DFT results

r2SCAN meta-GGA gives spinel ZnSc2O4 a G of 80 GPa and an E-modulus of 207 GPa. r²SCAN+U predicts that Fe2Ti3W(PO4)6 [P1] has a G of 45.1 GPa, an E-modulus of 122 GPa, a Poisson ratio of 0.35, a density of 3.73 g/cm^3, a B of 131 GPa and a universal anisotropy index A^U of 0.37. r2SCAN meta-GGA predicts that Rb3P6N11 [P4132] has a G of 59.1 GPa, an E-modulus of 138 GPa, a Poisson ratio of 0.17, a density of 3.40 g/cm^3, a B of 69.4 GPa and a universal anisotropy index A^U of 0.01. r2SCAN meta-GGA gives Ta2BAs [P63/mmc] a G of 148 GPa, an E-modulus of 361 GPa, a Poisson ratio of 0.22, a density of 12.6 g/cm^3, a B of 215 GPa and a universal anisotropy index A^U of 0.41. r²SCAN+rVV10 gives BaSrCu2Sb2 [P-3m1] a G of 36.6 GPa, an E-modulus of 89.5 GPa, a Poisson ratio of 0.22, a density of 6.07 g/cm^3, a B of 52.0 GPa and a universal anisotropy index A^U of 0.27. r2SCAN meta-GGA gives TaMo3 [Fm-3m] a G of 110 GPa and an E-modulus of 288 GPa. r2SCAN meta-GGA gives CaGaB3O7 [Cmme] a G of 117 GPa, an E-modulus of 291 GPa, a Poisson ratio of 0.25, a density of 4.02 g/cm^3, a B of 191 GPa and a universal anisotropy index A^U of 0.34. r2SCAN meta-GGA gives Ca3In [P63/m] a G of 10 GPa and an E-modulus of 26 GPa. r2SCAN meta-GGA gives Ti3VGa2C2 [P3m1] a G of 116 GPa, an E-modulus of 280 GPa, a Poisson ratio of 0.20, a density of 5.67 g/cm^3, a B of 158 GPa and a universal anisotropy index A^U of 0.04. r2SCAN meta-GGA predicts that La2IrPtC [P4/mmm] has a G of 39.4 GPa, an E-modulus of 106 GPa, a Poisson ratio of 0.35, a density of 10.4 g/cm^3, a B of 110 GPa and a universal anisotropy index A^U of 5.9. r2SCAN meta-GGA gives VMo [Cmmm] a G of 74.8 GPa, an E-modulus of 203 GPa, a Poisson ratio of 0.36, a density of 8.47 g/cm^3, a B of 234 GPa and a universal anisotropy index A^U of 1.2. r2SCAN meta-GGA predicts that Fe3Al2B2 [Cmmm] has a G of 123 GPa, an E-modulus of 298 GPa, a Poisson ratio of 0.21, a density of 5.77 g/cm^3, a B of 170 GPa and a universal anisotropy index A^U of 0.39. r2SCAN meta-GGA gives La3RhO [Pnma] a G of 21 GPa and an E-modulus of 57 GPa. r²SCAN+rVV10 predicts that La9C56 [C2/m] has a G of 75 GPa and an E-modulus of 185 GPa. r2SCAN meta-GGA predicts that gamma-ZrNiH3 has a G of 74 GPa and an E-modulus of 192 GPa. r2SCAN meta-GGA gives LaPdSn [P-62m] a G of 41.0 GPa, an E-modulus of 106 GPa, a Poisson ratio of 0.30, a density of 8.38 g/cm^3, a B of 87.4 GPa and a universal anisotropy index A^U of 0.11. r2SCAN meta-GGA gives Sc2ZrIn [P4/mmm] a G of 46.3 GPa, an E-modulus of 115 GPa, a Poisson ratio of 0.24, a density of 5.34 g/cm^3, a B of 74.6 GPa and a universal anisotropy index A^U of 1.0. r²SCAN+rVV10 gives TaNb2Te6 [C2/m] a G of 25.9 GPa, an E-modulus of 64.4 GPa, a Poisson ratio of 0.24, a density of 7.85 g/cm^3, a B of 37.5 GPa and a universal anisotropy index A^U of 2.1. r2SCAN meta-GGA predicts that UCuSn [P63/mmc] has a G of 43.6 GPa, an E-modulus of 110 GPa, a Poisson ratio of 0.26, a density of 10.2 g/cm^3, a B of 73.0 GPa and a universal anisotropy index A^U of 0.47. r2SCAN meta-GGA gives orthorhombic Ti3Sn a G of 52.5 GPa, an E-modulus of 137 GPa, a Poisson ratio of 0.30, a density of 6.05 g/cm^3, a B of 117 GPa and a universal anisotropy index A^U of 0.32. In experiments on Ti3Sn (P63/mmc), the density is 6 g/cm³. r2SCAN meta-GGA gives RbAcPdO3 [C2/m] a G of 37.9 GPa, an E-modulus of 96.7 GPa, a Poisson ratio of 0.28, a density of 7.26 g/cm^3, a B of 65.3 GPa and a universal anisotropy index A^U of 1.3. r²SCAN+U predicts that V3O5F3 [Cc] has a G of 46.0 GPa, an E-modulus of 111 GPa, a Poisson ratio of 0.21, a density of 3.91 g/cm^3, a B of 62.2 GPa and a universal anisotropy index A^U of 0.22. r2SCAN meta-GGA predicts that HP3-silicon disulfide has a G of 22 GPa and an E-modulus of 53 GPa. r2SCAN meta-GGA predicts that manganese monogermanide [P213] has a G of 57 GPa and an E-modulus of 138 GPa. r²SCAN+U predicts that Tl2CuAsO4 [P21] has a G of 9 GPa and an E-modulus of 23 GPa. r2SCAN meta-GGA gives Y3Co2Pd [P4/mmm] a G of 46.2 GPa, an E-modulus of 117 GPa, a Poisson ratio of 0.26, a density of 6.75 g/cm^3, a B of 83.0 GPa and a universal anisotropy index A^U of 0.09. r²SCAN+rVV10 gives FeTaTe3 [P21/m] a G of 21.6 GPa, an E-modulus of 51.9 GPa, a Poisson ratio of 0.20, a density of 7.69 g/cm^3, a B of 25.3 GPa and a universal anisotropy index A^U of 1.6. r2SCAN meta-GGA predicts that LaZrGe3 [P63/mmc] has a G of 60.2 GPa, an E-modulus of 149 GPa, a Poisson ratio of 0.24, a density of 6.67 g/cm^3, a B of 93.5 GPa and a universal anisotropy index A^U of 0.06. r2SCAN meta-GGA predicts that Zr2Ag [I4/mmm] has a G of 42 GPa and an E-modulus of 111 GPa. r2SCAN meta-GGA predicts that magnesium sulphide [R3m] has a G of 21.1 GPa, an E-modulus of 56.6 GPa, a Poisson ratio of 0.34, a density of 2.06 g/cm^3, a B of 59.7 GPa and a universal anisotropy index A^U of 0.11. In experiments on MgS (Fm-3m), the bulk modulus is 78.9 GPa. In experiments on MgS (cubic, Fm-3m), the density is 2.68 g/cm³ (298 K). r2SCAN meta-GGA predicts that Sr4Mg3In [P4/mmm] has a G of 14.4 GPa, an E-modulus of 35.6 GPa, a Poisson ratio of 0.24, a density of 3.11 g/cm^3, a B of 22.8 GPa and a universal anisotropy index A^U of 2.0. r²SCAN+U predicts that FeTi2TaO8 [Cmmm] has a G of 113 GPa and an E-modulus of 291 GPa.